First-principles data

GGA-PBE predicts that Al9Sr5 in R-3m has a volume of the unit cell (hexagonal axes, 42 atoms) of 1064 Å³ and a volume per atom of 25.34 Å³. rVV10 predicts that Sb3Se4 in R-3m has a volume of the unit cell (hexagonal axes, Z = 3) of 597.1 Å³. GGA-PBEsol gives SnGe9Si2 in P-4m2 a volume of the unit cell (Z = 1) of 277.7 Å³. r²SCAN+D4 gives N2S3Br in P-1 a volume of the unit cell (Z = 2) of 247.9 Å³ and a volume per atom of 20.66 Å³. r²SCAN predicts that Y2O2(CN2) in P-3m1 has a volume of the unit cell (Z = 1) of 97.37 Å³. GGA-PBE predicts that Mn3CeBa4O12 in R-3m has a volume of the unit cell (hexagonal axes, Z = 3) of 853.2 Å³. PBE+D3(BJ) gives Al2LaGe2 in P-3m1 a volume of the unit cell of 111.0 Å³ and a number of atoms in the cell of 5. GGA-PBEsol predicts that Ir4TiSc3 in P4/mmm has a volume of the unit cell (Z = 1) of 126.8 Å³ and a volume per atom of 15.85 Å³. SCAN gives Cu5Ca in P6/mmm a volume of the unit cell (Z = 1) of 87.08 Å³ and a volume per atom of 14.51 Å³. r²SCAN gives ScOF in Fddd a volume of the unit cell of 589.9 Å³ and a number of formula units Z of 16. r²SCAN+rVV10 predicts that Zn2Sn2SeTe3 in P3m1 has a volume of the unit cell of 277.5 Å³ and a number of atoms in the cell of 8. r²SCAN gives SrBiO4B in C2/m a volume of the unit cell of 393.7 Å³, a number of formula units Z of 4 and a volume per atom of 14.06 Å³.